| Formula | Space group | Functional | Result |
|---|---|---|---|
| tetragonal CuPd$_2$Mg$_3$ | P4/mmm | r2SCAN | N_4d(E$_F$) of Pd in states/(eV·Pd atom) 0.20; N_3d(E$_F$) of Cu in states/(eV·Cu atom) 0.066 |
| bcc As | - | r2SCAN | N_4s(E$_F$) of As in states/(eV·As atom) 0.035; N_4p(E$_F$) of As in states/(eV·As atom) 0.46 |
| tetragonal AgTi$_2$ZrC | P4/mmm | r2SCAN | N_4d(E$_F$) of Zr in states/(eV·Zr atom) 0.59; N_3d(E$_F$) of Ti in states/(eV·Ti atom) 0.80; N_4d(E$_F$) of Ag in states/(eV·Ag atom) 0.13; N_2p(E$_F$) of C in states/(eV·C atom) 0.054 |
| hexagonal Ag$_2$Pd$_3$Y$_3$ | P6$_3$/mcm | r2SCAN | N_4d(E$_F$) of Y in states/(eV·Y atom) 1.02; N_4d(E$_F$) of Pd in states/(eV·Pd atom) 0.14; N_4d(E$_F$) of Ag in states/(eV·Ag atom) 0.086 |
| cubic Mo$_4$SrO$_{12}$ | Im$\bar{3}$m | r2SCAN+U | N_4d(E$_F$) of Sr in states/(eV·Sr atom) 0.011; N_4d(E$_F$) of Mo in states/(eV·Mo atom) 0.55; N_2p(E$_F$) of O in states/(eV·O atom) 0.053 |
| tetragonal Sr$_6$P$_3$O$_2$ | I4/mmm | r2SCAN+rVV10 | N_4d(E$_F$) of Sr in states/(eV·Sr atom) 0.14; N_3p(E$_F$) of P in states/(eV·P atom) 1.46; N_2p(E$_F$) of O in states/(eV·O atom) 0.092 |
| NpPdBaS₃ | P2₁/m, No. 11 | r2SCAN | N_5d(E$_F$) of Ba in states/(eV·Ba atom) 0.046; N_4d(E$_F$) of Pd in states/(eV·Pd atom) 0.26; N_6d(E$_F$) of Np in states/(eV·Np atom) 0.066; N_5f(E$_F$) of Np in states/(eV·Np atom) 1.34; N_3p(E$_F$) of S in states/(eV·S atom) 0.13 |
| trigonal Ga$_2$Ni$_2$Ge | P$\bar{3}$m1 | r2SCAN | N_3d(E$_F$) of Ni in states/(eV·Ni atom) 0.30; N_4s(E$_F$) of Ga in states/(eV·Ga atom) 0.065; N_4p(E$_F$) of Ga in states/(eV·Ga atom) 0.13; N_4s(E$_F$) of Ge in states/(eV·Ge atom) 0.085; N_4p(E$_F$) of Ge in states/(eV·Ge atom) 0.22 |
| orthorhombic Bi$_2$Pt$_2$Pd$_7$ | Imm2 | r2SCAN | N_4d(E$_F$) of Pd in states/(eV·Pd atom) 0.57; N_5d(E$_F$) of Pt in states/(eV·Pt atom) 1.09; N_6s(E$_F$) of Bi in states/(eV·Bi atom) 0.16; N_6p(E$_F$) of Bi in states/(eV·Bi atom) 0.36 |
| ZrNiAs | P-6m2 | r2SCAN | N_4d(E$_F$) of Zr in states/(eV·Zr atom) 1.19; N_3d(E$_F$) of Ni in states/(eV·Ni atom) 0.54; N_4s(E$_F$) of As in states/(eV·As atom) 0.010; N_4p(E$_F$) of As in states/(eV·As atom) 0.076 |
| monoclinic Tl$_4$Ac$_3$Li$_2$ | C2/m | r2SCAN | N_6d(E$_F$) of Ac in states/(eV·Ac atom) 0.76; N_5f(E$_F$) of Ac in states/(eV·Ac atom) 0.067; N_6s(E$_F$) of Tl in states/(eV·Tl atom) 0.018; N_6p(E$_F$) of Tl in states/(eV·Tl atom) 0.30 |
| orthorhombic Y$_2$LaSe$_4$ | Cmcm | r2SCAN+rVV10 | N_5d(E$_F$) of La in states/(eV·La atom) 0.45; N_4f(E$_F$) of La in states/(eV·La atom) 0.24; N_4d(E$_F$) of Y in states/(eV·Y atom) 0.52; N_4p(E$_F$) of Se in states/(eV·Se atom) 0.039 |